Simulation summary

Co₅Al₄Si (cobalt aluminum silicide) [P4/mmm, tetragonal]
functional: r²SCAN
colour CIELAB (L*): 72
colour CIELAB (a*): 0.00
colour CIELAB (b*): 4
colour CIELAB (C*): 4

VMo3Ga2C2 [P3m1], (11-20) surface, 4.5 Å film
functional: HSE06
work function: 4.02 eV

Ca₃Al₂O₆ (calcium aluminum oxide) [I4/mmm, tetragonal], chlorine dopant on an oxygen site, reduced coordinates (0, 0, 0.3), position 4e
functional: r²SCAN with HSE06 band edges
emission width at 300 K (hole capture at charge 0): 0.80 eV

SnGeSSe [Pmmn, orthorhombic]
functional: LDA
volume: 22.2 Å³ per atom

ErZnGa intermetallic [P6₃/mmc, hexagonal]
functional: r²SCAN
volume: 19.4 Å³ per atom

Ag₅Al₂F₁₂ (silver aluminum fluoride) [C2/m, monoclinic]
functional: r²SCAN
energy above hull: 66 meV/atom
cohesive energy: 3.98 eV/atom
density: 5.18 g/cm³

Zr₂Ag₂Zn₁₅ intermetallic [R-3m, rhombohedral]
functional: r²SCAN
mean interband ε2 from 800 to 2500 nm: 43

Fe₂Ni₆Ge (iron nickel germanide) [C2/m, monoclinic]
functional: HSE06
calculated band gap: 0.00 eV

Fe4Al2C [I41/amd]
functional: r²SCAN with spin–orbit coupling
magnetic anisotropy constant: -0.66 MJ/m³
magnetic anisotropy energy: -0.081 meV per magnetic atom
spin magnetisation: 0.28 T

Sc₄RhCo₂Zn intermetallic [R-3m, rhombohedral]
functional: HSE06
calculated band gap: 0.00 eV

SnAg₂Te₂Se [Cmc2₁, orthorhombic], tin-on-silver antisite defect
functional: r²SCAN+rVV10 with HSE06 band edges
remark: further charges may be stable
transition level above valence band (+1/-1): 0.52 eV
transition level below conduction band (+1/-1): 0.02 eV

Ca4Pt [I41/amd]
functional: r²SCAN
calculated band gap with spin-orbit coupling: 0.00 eV

CdPb₂O₂IBr [Cm, monoclinic]
functional: r²SCAN+rVV10
volume: 24.2 Å³ per atom

Ni2Cu5Sn4Sb4 [P-3m1]
functional: r²SCAN
shear modulus: 31 GPa
Young's modulus: 81 GPa

C₁₅H₁₆N₂O₅S [P-1, triclinic]
functional: HSE06
calculated least direct gap: 4.34 eV
calculated band gap with spin-orbit coupling: 4.33 eV

CsTiVF₆ (cesium titanium vanadium fluoride) [Imma, orthorhombic]
functional: r²SCAN+U
calculated least direct gap: 0.70 eV

ordered FeSe₁.₅S₀.₅ (110) surface [Pm, monoclinic], top layer 2 Se, then 2 Fe, from the bulk band edges
functional: HSE06
surface ionization energy: 5.32 eV

VWO₄ (vanadium tungsten oxide) [P2/c, monoclinic]
functional: r²SCAN+U
volume: 11.2 Å³ per atom

AuLa₈As₃Te₄ [R-3m, rhombohedral]
functional: r²SCAN+rVV10
field gradient Vzz (As): 1.03 ×10²¹ V/m²
field gradient's asymmetry (As): 0.93
quadrupole coupling size (As): 7.78 MHz
highest NQR line (As): 4.41 MHz

Rh₂YB₂C (112) surface [I4/mmm, tetragonal]
functional: r²SCAN
surface energy: 1.71 J/m²

Zr₆Ni₇Sn₆ intermetallic [C222, orthorhombic], (131)-oriented surface
functional: r²SCAN
surface energy: 1.82 J/m²

InZnPS [R3m, rhombohedral], phosphorus-on-sulfur antisite defect
functional: r²SCAN with HSE06 band edges
transition level above valence band (0/-1): 0.05 eV
transition level below conduction band (0/-1): 1.64 eV

SnV₄GeN₂ [P-6m2, hexagonal]
functional: r²SCAN
plasma frequency: 3.29 eV
rms Fermi velocity: 2.70 ×10⁵ m/s
resistivity times mean free path: 15.8 ×10⁻¹⁶ Ω m²
lowest plasma frequency: 1.93 eV
highest plasma frequency: 3.79 eV
resistivity times mean free path along best axis: 12.0 ×10⁻¹⁶ Ω m²

Sc₄Au₃Sn intermetallic [R-3m, rhombohedral], germanium dopant on a tin site, site fraction 1/4
functional: optB88-vdW
density of states within about 0.4 eV of the Fermi level: 0.817 states/eV per atom